r2SCAN with HSE06 band edges gives N on O's site in Ag2BiO3 (space group Pnn2) (site 4c at 0.2 0.82 0.82, in equilibrium with the phases into which the crystal would decompose) an energy of defect formation with the Fermi level at the gap centre of 4.47 eV. r2SCAN+rVV10 with HSE06 band edges predicts that a S monovacancy in InSbS3 (space group #62) (growth environment most conducive to this defect, lattice site 4c (0.0, 0.25, 0.88)) (remark: further charges may be stable) has an energy of defect formation with the Fermi level at the gap centre of 0.80 eV. r2SCAN+rVV10 with HSE06 band edges gives a Se interstitial in Tl3BSe3 (space group #11) (growth conditions giving the lowest defect formation energy) an energy of defect formation with the Fermi level at the gap centre of 0.67 eV. r2SCAN+rVV10 with HSE06 band edges predicts that antisite Se on the Te sublattice in Cu2HgSnTe2Se2 (space group #5) (growth conditions giving the lowest defect formation energy) has an energy of defect formation with the Fermi level at the gap centre of 0.10 eV.